Simulation summary

r²SCAN+rVV10 predicts that silver telluride (space group I4$_1$32, No. 214) has a volume of the conventional unit cell of 1118 Å³ and a number of formula units Z of 16.
AM05 gives Ti$_3$Si (space group Pm$\bar{3}$m, No. 221) a volume of the conventional unit cell of 60.51 Å³ and a number of formula units Z of 1.
MACE-MPA-0 (machine-learned potential) predicts that Nb$_2$CuRu (space group P4/mmm, No. 123) has a volume of the conventional unit cell (4 atoms) of 62.98 Å³ and a volume per atom of 15.74 Å³.
SevenNet-l3i5 (machine-learned potential) gives NbWCo4 (space group P-6m2) a volume of the conventional unit cell (12 atoms) of 148.9 Å³.
vdW-DF3-opt1 gives ZrSnTe4 (space group P3m1) a volume of the conventional unit cell of 186.1 Å³ and a number of atoms in the cell of 6.
SG4 gives Be2ZnCd5S8 (space group C2) a volume of the conventional unit cell of 665.8 Å³, a number of atoms in the cell of 32 and a volume per atom of 20.81 Å³.
PBEsol gives Al$_3$Zn (space group P$\bar{6}$m2, No. 187) a volume of the conventional unit cell of 63.46 Å³ and a number of atoms in the cell of 4.
HSE12 gives RhRuTiGe (space group F$\bar{4}$3m, No. 216) a volume of the conventional unit cell of 220.1 Å³ and a number of atoms in the cell of 16.
PBE predicts that Co$_4$TbP$_{12}$ (space group Im$\bar{3}$, No. 204) has a volume of the conventional unit cell of 473.6 Å³ and a number of formula units Z of 2.
r²SCAN+rVV10 gives LiGeSbTe$_3$ (space group R3m, No. 160) a volume of the conventional unit cell (hexagonal axes, Z = 3) of 528.3 Å³.
MACE-MPA-0 (machine-learned potential) predicts that La4PTe2O (space group P2/m) has a volume of the conventional unit cell of 221.1 Å³ and a number of atoms in the cell of 8.
r2SCAN predicts that CuRhZr$_2$ (space group Amm2, No. 38) has a volume of the conventional unit cell of 143.5 Å³ and a number of atoms in the cell of 8.
LDA gives PbOsTaLi (space group F$\bar{4}$3m, No. 216) a volume of the conventional unit cell of 253.1 Å³ and a number of formula units Z of 4.
r2SCAN gives Ga$_4$Pd$_3$ (space group R$\bar{3}$m, No. 166) a volume of the conventional unit cell (hexagonal axes) of 331.0 Å³, a number of formula units Z of 3 and a volume per atom of 15.76 Å³.
LDA predicts that InPt$_2$Zn (space group Pmm2, No. 25) has a volume of the conventional unit cell of 61.32 Å³ and a number of atoms in the cell of 4.
r2SCAN gives Cd$_5$Mg$_2$Se$_7$ (space group R3m, No. 160) a volume of the conventional unit cell (hexagonal axes) of 1181 Å³, a number of formula units Z of 3 and a volume per atom of 28.11 Å³.